Calculated properties

| Compound | Space group | Method | Remark | Result |
|---|---|---|---|---|
| TiTa2SnC4 | R3m | DFT (PBEsol) | - | cell volume (hexagonal axes) 271.4 Å³; number of atoms in the cell 24 |
| Sc2PtPd | P4/mmm | HSE06 hybrid DFT | - | cell volume 71.56 Å³; number of formula units Z 1 |
| Ca4Ir2Rh2AlGa | C2 | MACE-MPA-0 (machine-learned potential) | - | cell volume 415.8 Å³; number of formula units Z 2 |
| PdTe2 | P-3m1 | PET-MAD-S 1.6 (machine-learned potential) | - | cell volume (3 atoms) 75.93 Å³ |
| Zr2TeSe | Imma | DFT (PBEsol) | doubtful: it relaxed to a cell whose proportions differ from the given one's by over 8% | cell volume 360.2 Å³; number of formula units Z 4 |
| Ir6SiGe | I-42m | DFT-LDA | - | cell volume 220.4 Å³; number of formula units Z 2; volume per atom 13.77 Å³ |
| La2TiWS6 | P4/mcc | r²SCAN+rVV10 | - | cell volume 418.4 Å³; number of atoms in the cell 20 |
| SrScO | P2/m | r2SCAN meta-GGA | - | cell volume 1915 Å³; number of atoms in the cell 72; volume per atom 26.60 Å³ |
| La6TaO12 | R-3 | SevenNet-l3i5 (machine-learned potential) | - | cell volume (hexagonal axes) 927.1 Å³; number of formula units Z 3; volume per atom 16.26 Å³ |
| Ge9Si5 | R3m | GFN1-xTB (tight binding) | - | cell volume (hexagonal axes, 42 atoms) 986.2 Å³ |
| TiPt7 | I4/mmm | r2SCAN meta-GGA | - | cell volume 243.6 Å³; number of atoms in the cell 16 |
| ZrAuIn | P-42m | DFT (PBEsol) | - | cell volume (Z = 4) 272.2 Å³; volume per atom 22.69 Å³ |
| Pd4Te3SeBr8 | Cm | MACE-MPA-0+D3(BJ) (machine-learned potential) | - | cell volume (32 atoms) 835.6 Å³ |
| WSiC2 | R3m | DFT (PBEsol) | - | cell volume (hexagonal axes) 138.1 Å³; number of formula units Z 3; volume per atom 11.51 Å³ |
| Hf3Ir | Pm-3n | MACE-MPA-0 (machine-learned potential) | - | cell volume 155.8 Å³; number of atoms in the cell 8; volume per atom 19.47 Å³ |
| GeSn3TeSe3 | Immm | r2SCAN meta-GGA | - | cell volume 888.0 Å³; number of formula units Z 4 |